Calculated properties

We ran r2SCAN on Ir8Rh8Sc6Si7 (No. 225) and found that its ΔE_f is -0.9 eV atom⁻¹. When GdVO2(SeO3)2 (P21/m) is calculated with r2SCAN, the electron band mass is 2.70 mₑ. We ran HSE06 on a pair made of Al replacing Sc and a Sc monovacancy in cubic O3Sc2 (remark: the host may rearrange around Al_Sc–v_Sc(+2); shallow levels aren't counted) and found that its most positive stable net charge is 2 e. When perovskite CuO3Se (No. 62) is calculated with r2SCAN + spin-orbit coupling, the local orbital moment on Cu for spin quantisation along the a axis is 0.029 μ_B and the orbital magnetic moment of copper with spins along the b axis is 0.043 μ_B. When AuKMgTe2 (No. 67) is calculated with HSE06, the calculated lowest direct bandgap is 2.68 eV, the calculated fundamental gap including spin–orbit effects is 2.43 eV and the calculated direct gap E_g,dir with spin-orbit coupling included is 2.55 eV. When CaBe2Ge2-type As2CeNi2 is calculated with r2SCAN, the bare plasma frequency ω_pl is 2.58 eV, the Fermi velocity v_F (rms) is 2.60 ×10⁵ m/s, the ρλ is 21.4 ×10⁻¹⁶ Ω m², the minimum plasma frequency is 1.97 eV, the ω_p,max is 2.83 eV and the resistivity × MFP along the best axis is 17.3 ×10⁻¹⁶ Ω m². When Cl replacing O in zircon-type O4VY is calculated with r2SCAN with HSE06 band edges (remark: further charges may be stable), the trap level E_t − E_v (1+/0) is 3.25 eV and the trap depth E_c − E_t (1+/0) is 1.24 eV. When Cl6InLiPb (No. 163) is calculated with HSE06, the calculated E_gap is 4.1 eV. We ran r2SCAN+rVV10 on Cu2SiTe3 (No. 9) and found that its shear modulus G is 29 GPa and its modulus of elasticity is 75 GPa. We ran r2SCAN+rVV10 on CsCuNpPo3 (No. 63) and found that its Cu–Po nearest-neighbor distance is 2.71 Å, its Np–Po nearest-neighbor distance is 3.11 Å and its Cs–Po nearest-neighbor distance is 3.83 Å. When AlIn2Pd4Y (No. 166) is calculated with r2SCAN, the imaginary dielectric function ε_2 (interband only) at 3 eV is 8.5 and the imaginary dielectric function ε_2 (interband only) at 5 eV is 5.6. When Rh3Sn (No. 221) is calculated with PBEsol, the θ_D from the mean sound velocity is 332.5 K. We ran r2SCANh on Hg2MgSe3 (No. 44) and found that its ΔE_f is -0.7 eV atom⁻¹. We ran HSE06 + spin-orbit coupling on conduction-band electrons in γ-BLiO2 and found that its 900 K Seebeck coefficient when doped to 1e+18 carriers per cubic centimeter is -553 μV/K, its 900 K Seebeck coefficient when doped to 1e+19 carriers per cubic centimeter is -356 μV/K and its 900 K Seebeck coefficient when doped to 1e+20 carriers per cubic centimeter is -171 μV/K. When Ge4Mn7 (No. 8) is calculated with r2SCAN, the largest local moment is 3.82 μ_B, the saturation magnetization is 0.00 T, the absolute value of the spin polarization at E_F is 0.00 % and the energetic preference for ferromagnetism over the lowest-lying alternative ordering is -12 meV per magnetic atom. When BGdIrN (No. 129) is calculated with r2SCAN, the principal EFG component V_zz at the Gd site is -22.7 ×10²¹ V/m², the η_Q(Gd) is 0.00, the absolute value of the nuclear quadrupole coupling constant of gadolinium is 698 MHz, the highest ν_NQR(Gd) is 349 MHz and the η_Q(B) is 0.00.